## cubic TaBaO3 in Pm-3m, (110) face
r2SCAN+rVV10 results
workfunction: 3.27 eV